Within r2SCAN, CuHfIrMg (space group F-43m) is found to have a hull distance of 59 meV atom⁻¹, a cohesion energy of 5.30 eV per atom, a N(EF) of 0.59 per eV per atom, a band value of the electronic specific heat coefficient of 5.56 mJ/(mol K²), a mass per unit volume of 11.91 g/cm^3 and a ΔHf (incl. SOC) of -0.520 eV per atom.
PdSc₆Si₂ (space group P-62m) was studied in r2SCAN, where its hull distance equals 69 meV atom⁻¹, its cohesion energy equals 4.81 eV per atom, its N(EF) equals 0.58 per eV per atom, its band value of the electronic specific heat coefficient equals 12.33 mJ/(mol K²) and its mass per unit volume equals 3.89 g/cm^3.
Ag₂InS₃ (space group Fdd2) was studied in r2SCAN, where its hull distance equals 76 meV atom⁻¹, its cohesion energy equals 3.18 eV per atom, its N(EF) equals 0.48 per eV per atom, its band value of the electronic specific heat coefficient equals 6.78 mJ/(mol K²) and its mass per unit volume equals 4.94 g/cm^3.
GdIrOsSi₂ (space group I-4m2) was studied in r2SCAN, where its hull distance equals 0.0 meV atom⁻¹, its cohesion energy equals 6.70 eV per atom, its N(EF) equals 0.31 per eV per atom, its band value of the electronic specific heat coefficient equals 3.60 mJ/(mol K²), its mass per unit volume equals 11.83 g/cm^3 and its ΔHf (incl. SOC) equals -0.967 eV per atom.
Within r2SCAN, Cu₂Ga₃Mg₂ (space group C2/m) is found to have a hull distance of 33 meV atom⁻¹, a cohesion energy of 2.99 eV per atom, a N(EF) of 0.24 per eV per atom, a band value of the electronic specific heat coefficient of 3.99 mJ/(mol K²) and a mass per unit volume of 5.69 g/cm^3.
Within r2SCAN, InNb₆Pt (space group Pm-3) is found to have a hull distance of 35 meV atom⁻¹, a cohesion energy of 6.08 eV per atom, a N(EF) of 1.54 per eV per atom, a band value of the electronic specific heat coefficient of 28.96 mJ/(mol K²), a mass per unit volume of 10.04 g/cm^3 and a ΔHf (incl. SOC) of -0.253 eV per atom.
Within r2SCAN, Ni₄PdZn₅ (space group P4/mmm) is found to have a hull distance of 18 meV atom⁻¹, a cohesion energy of 3.31 eV per atom, a N(EF) of 0.43 per eV per atom, a band value of the electronic specific heat coefficient of 10.1 mJ/(mol K²) and a mass per unit volume of 9.22 g/cm^3.
Within r2SCAN, IrNb₆Ta (space group Cmmm) is found to have a hull distance of 29 meV atom⁻¹, a cohesion energy of 6.94 eV per atom, a N(EF) of 0.79 per eV per atom, a band value of the electronic specific heat coefficient of 14.96 mJ/(mol K²), a mass per unit volume of 11.14 g/cm^3 and a ΔHf (incl. SOC) of -0.232 eV per atom.
Within r2SCAN, trititanium aluminide (Ti3Al) (space group I4/mmm) is found to have a hull distance of 26 meV atom⁻¹, a N(EF) of 0.73 per eV per atom, a band value of the electronic specific heat coefficient of 6.84 mJ/(mol K²) and a mass per unit volume of 4.22 g/cm^3. Experimentally, Ti3Al (P63/mmc) has a density of 4.2 g/cm³.
Within r2SCAN, BaCa₂Pt₉ (space group R-3m) is found to have a hull distance of 0.0 meV atom⁻¹, a cohesion energy of 5.58 eV per atom, a N(EF) of 0.46 per eV per atom, a band value of the electronic specific heat coefficient of 13.0 mJ/(mol K²), a mass per unit volume of 14.41 g/cm^3 and a ΔHf (incl. SOC) of -0.770 eV per atom.
Within r2SCAN, TiTa4S8 (space group P63/mmc) is found to have a hull distance of 0.0 meV atom⁻¹, a cohesion energy of 6.00 eV per atom, a N(EF) of 0.33 per eV per atom, a band value of the electronic specific heat coefficient of 10.0 mJ/(mol K²), a mass per unit volume of 7.17 g/cm^3 and a ΔHf (incl. SOC) of -1.370 eV per atom.
Within r2SCAN, Pt₂Sn (space group I4/mmm) is found to have a hull distance of 58 meV atom⁻¹, a cohesion energy of 5.28 eV per atom, a N(EF) of 0.33 per eV per atom, a band value of the electronic specific heat coefficient of 2.37 mJ/(mol K²), a mass per unit volume of 14.61 g/cm^3 and a ΔHf (incl. SOC) of -0.357 eV per atom.
Fe₄NbTa (space group F-43m) was studied in r2SCAN, where its hull distance equals 6 meV atom⁻¹, its cohesion energy equals 5.56 eV per atom, its N(EF) equals 1.04 per eV per atom, its band value of the electronic specific heat coefficient equals 14.76 mJ/(mol K²), its mass per unit volume equals 10.17 g/cm^3 and its ΔHf (incl. SOC) equals -0.053 eV per atom.
Within r2SCAN, Hf2Ni2Zn3 (space group C2/m) is found to have a hull distance of 0.0 meV atom⁻¹, a cohesion energy of 4.17 eV per atom, a N(EF) of 0.52 per eV per atom, a band value of the electronic specific heat coefficient of 8.54 mJ/(mol K²), a mass per unit volume of 10.69 g/cm^3 and a ΔHf (incl. SOC) of -0.397 eV per atom.
La₂P₃Rh₄Zn (space group P-4m2) was studied in r2SCAN, where its hull distance equals 47 meV atom⁻¹, its cohesion energy equals 5.24 eV per atom, its N(EF) equals 0.52 per eV per atom, its band value of the electronic specific heat coefficient equals 12.3 mJ/(mol K²) and its mass per unit volume equals 8.23 g/cm^3.
Within r2SCAN, cementite-type Pd₃Si is found to have a hull distance of 0.0 meV atom⁻¹, a cohesion energy of 4.85 eV per atom, a N(EF) of 0.20 per eV per atom, a band value of the electronic specific heat coefficient of 1.92 mJ/(mol K²) and a mass per unit volume of 9.94 g/cm^3. Experimentally, it has a density of 10.12 g/cm³ (Fe3C type).
Within r2SCAN, CeNiRu2B2 (space group Cmmm) is found to have a hull distance of 0.0 meV atom⁻¹, a cohesion energy of 6.18 eV per atom, a N(EF) of 0.57 per eV per atom, a band value of the electronic specific heat coefficient of 8.10 mJ/(mol K²) and a mass per unit volume of 9.38 g/cm^3.
Within r2SCAN, CePt3Be2 (space group P6/mmm) is found to have a hull distance of 0.0 meV atom⁻¹, a cohesion energy of 5.77 eV per atom, a N(EF) of 0.41 per eV per atom, a band value of the electronic specific heat coefficient of 5.82 mJ/(mol K²), a mass per unit volume of 13.36 g/cm^3 and a ΔHf (incl. SOC) of -0.989 eV per atom.
Within r2SCAN, Mg3Pd2 (space group R-3) is found to have a hull distance of 74 meV atom⁻¹, a cohesion energy of 3.20 eV per atom, a N(EF) of 0.33 per eV per atom, a band value of the electronic specific heat coefficient of 3.90 mJ/(mol K²) and a mass per unit volume of 5.29 g/cm^3.
In₄Mn₅Pd₁₀Sb (space group R-3m) was studied in r2SCAN, where its hull distance equals 12 meV atom⁻¹, its cohesion energy equals 4.01 eV per atom, its N(EF) equals 0.40 per eV per atom, its band value of the electronic specific heat coefficient equals 18.8 mJ/(mol K²), its mass per unit volume equals 9.79 g/cm^3 and its ΔHf (incl. SOC) equals -0.537 eV per atom.
Within r²SCAN+rVV10, TeZr₂ (space group C2/m) is found to have a hull distance of 48 meV atom⁻¹, a cohesion energy of 5.55 eV per atom, a N(EF) of 0.56 per eV per atom, a band value of the electronic specific heat coefficient of 3.96 mJ/(mol K²), a mass per unit volume of 6.91 g/cm^3 and a ΔHf (incl. SOC) of -0.720 eV per atom.
Within r²SCAN+U, FeO₂Pt (space group R-3m) is found to have a hull distance of 72 meV atom⁻¹, a N(EF) of 0.11 per eV per atom, a band value of the electronic specific heat coefficient of 1.08 mJ/(mol K²), a mass per unit volume of 10.11 g/cm^3 and a ΔHf (incl. SOC) of -1.133 eV per atom.
Within r2SCAN, GeIrMg (space group P4/nmm) is found to have a hull distance of 60 meV atom⁻¹, a cohesion energy of 4.71 eV per atom, a N(EF) of 0.41 per eV per atom, a band value of the electronic specific heat coefficient of 2.94 mJ/(mol K²), a mass per unit volume of 9.34 g/cm^3 and a ΔHf (incl. SOC) of -0.452 eV per atom.
BaP₄Pd₈ (space group I4/m) was studied in r2SCAN, where its hull distance equals 0.0 meV atom⁻¹, its cohesion energy equals 4.40 eV per atom, its N(EF) equals 0.39 per eV per atom, its band value of the electronic specific heat coefficient equals 12.1 mJ/(mol K²) and its mass per unit volume equals 8.20 g/cm^3.